rock-salt zirconium mononitride (#225) by SevenNet-l3i5 (machine-learned potential) → unit cell volume 98.27 Å³, number of formula units Z 4
CaMn₂O₄ marokite by r2SCAN0 → unit cell volume (28 atoms) 300.4 Å³
WPt2 (I4/mmm) by SCAN → volume of the conventional unit cell (Z = 2) 89.79 Å³
Al₄Co₅Fe (#123) by mBEEF → unit cell volume (10 atoms) 112.6 Å³, volume per atom 11.26 Å³
C₅H₁₀N₂S₅ (#2) by r2SCAN+rVV10 → unit-cell volume 517.0 Å³, number of formula units Z 2
Au₃Hf₂Pd₄ (#12) by r²SCAN → cell volume V (18 atoms) 299.2 Å³
potassium hexaiodorhenate(IV) (#225) by PET-OMat-S (machine-learned potential) (remark: not the ground state) → unit cell volume (36 atoms) 1526 Å³
Fe6AlGe (P4/mmm) by r²SCAN → volume of the conventional unit cell (Z = 1) 97.04 Å³, volume per atom 12.13 Å³